DFT results

When a-ZrO2 with a crystalline RuTi metal gate, with 2 O/nm² at the interface is calculated with r²SCAN (remark: a learned potential made the glass; this method failed its lab check), the EWF is 3.731 eV.
We ran r²SCAN on crystalline Rh3Zr on amorphous HfO2 (remark: a learned potential made the glass; this method failed its lab check) and found that its EWF is 4.366 eV.
When largely disordered Sr on amorphous Al2O3 with 7 O/nm² between them is calculated with r²SCAN (remark: a learned potential made the glass; this method failed its lab check), the EWF is 3.204 eV.
When a-Al2O3 with a Zr3Mo metal gate is calculated with r²SCAN (remark: a learned potential made the glass; this method failed a lab check: effective work function on HfO₂), the EWF is 3.77 eV.
We ran r²SCAN on a-HfO2 with a crystalline MoZrN2 metal gate, with 4.5 O/nm² at the interface (remark: a learned potential made the glass; this method failed its lab check) and found that its EWF is 4.729 eV.
When a-Al2O3 with a crystalline TaAlC2 metal gate is calculated with r²SCAN (remark: a learned potential made the glass; this method failed its lab check), the EWF is 4.682 eV.
When a-Al2O3 with a HfIr metal gate is calculated with r²SCAN (remark: a learned potential made the glass; this method failed a lab check: effective work function on HfO₂), the EWF is 4.09 eV.
When Fe3Cr on amorphous ZrO2 is calculated with r²SCAN (remark: a learned potential made the glass; this method failed a lab check: effective work function on HfO₂), the EWF is 4.158 eV.
When a-ZrO2 with a Pt3Hf metal gate is calculated with r²SCAN (remark: a learned potential made the glass; this method failed a lab check: effective work function on HfO₂), the EWF is 4.64 eV.
When Nb3Si on amorphous ZrO2 is calculated with r²SCAN (remark: a learned potential made the glass; this method failed a lab check: effective work function on HfO₂), the EWF is 3.937 eV.
When a-SiO2 with a PtTi metal gate is calculated with r²SCAN (remark: a learned potential made the glass), the EWF is 4.01 eV, the vacuum work function of the electrode cleaved from the insulator is 3.70 eV and the unrelaxed W_sep is 2.06 J m⁻².